DFT results

Crystal & Symmetry & Theory & Result \\
\hline
CeNa8O12Zr3 & C2 & DFT-HSE06 & conventional cell volume 618.7 Å³; number of atoms in the cell 48 \\
MnCoPd3Fe3 & P-4m2 & SevenNet-l3i5 (machine-learned potential) & conventional cell volume (8 atoms) 106.2 Å³ \\
ordered GaP0.5Sb0.5 & P3m1 & DFT-PBEsol & conventional cell volume (4 atoms) 96.68 Å³; volume per atom 24.17 Å³ \\
Cl2Fe3O10Si4 & P-1 & r2SCAN+U+rVV10 & conventional cell volume (19 atoms) 232.6 Å³ \\
BrIIn2 & Amm2 & rev-vdW-DF2 & conventional cell volume 278.4 Å³; number of formula units Z 2 \\
CsPZn & P-6m2 & r2SCAN+D3(BJ)+SOC & conventional cell volume (Z = 1) 83.03 Å³ \\
Sr3Nb4O8Te & P21/m & DFT-PBEsol & conventional cell volume 490.6 Å³; number of formula units Z 2 \\
OsTeSe & Pmn21 & DFT-r2SCAN & conventional cell volume (6 atoms) 125.4 Å³ \\
Ag2Sc & I4/mmm & vdW-DF-cx & conventional cell volume (Z = 2) 108.5 Å³; volume per atom 18.09 Å³ \\
Br4K2Te & I4/mmm & TM & conventional cell volume 477.6 Å³; number of formula units Z 2; volume per atom 34.11 Å³ \\
CsCl-type LiPd & - & PET-OMAD-S (machine-learned potential) & conventional cell volume (2 atoms) 25.38 Å³ \\
KS2Y & R-3m & DFT-r2SCAN & conventional cell volume (hexagonal axes, Z = 3) 310.5 Å³; volume per atom 25.87 Å³ \\